monoclinic HfO2, F_i center
functional: DFT-HSE06
remark: F_i can rearrange into a lower defect; shallow levels aren't counted
minimum stable defect charge q: -1 e

zinc-blende GaAs (space group F-43m), Be on Ga's site next to O on As's site
functional: DFT-HSE06
remark: the host may rearrange around Be_Ga–O_As(-2); shallow levels aren't counted
minimum stable defect charge q: -2 e

orthorhombic Si2N2O (space group Cmc21), O_N–H_i pair
functional: DFT-HSE06
remark: the host may rearrange around O_N–H_i(-2); shallow levels aren't counted
minimum stable defect charge q: -2 e

HfZrO4 (space group Pc), Al on Hf's site next to Si on Hf's site, an ordered alloy
functional: DFT-HSE06
remark: some electrons of Al_Hf–Si_Hf(-3) may be the host's own; shallow levels aren't counted
minimum stable defect charge q: -3 e

alpha-Al2O3 (space group R-3c), C on O's site next to Si on Al's site
functional: DFT-HSE06
remark: shallow levels aren't counted
minimum stable defect charge q: -3 e

GaP, N_P–Te_P pair
functional: DFT-HSE06
remark: the host may rearrange around N_P–Te_P(-1); shallow levels aren't counted
minimum stable defect charge q: -1 e

zircon-type HfSiO4, Ti_Hf–V_O pair
functional: DFT-HSE06
remark: some electrons of Ti_Hf–v_O(-3) may be the host's own; shallow levels aren't counted
minimum stable defect charge q: -3 e

cubic BN, Mg_B–V_B pair
functional: DFT-HSE06
remark: Mg_B–v_B(-4) may not be converged; Mg_B–v_B can rearrange into a lower defect; shallow levels aren't counted
minimum stable defect charge q: -4 e